According to a photovoltaic cell's simulation (drift-diffusion, with HSE06's gap and AMSET on r²SCAN's bands), magnesium tetraboride (MgB4) [No. 62] has a laser power converter efficiency at a wavelength of 638 nm of 7.2 %, a PV cell fill factor under monochromatic laser light at 638 nm of 60 %, an I_sc per watt of incident laser power at 638 nm of 480 mA/W and an open-circuit photovoltage under laser excitation at 638 nm of 0.25 V.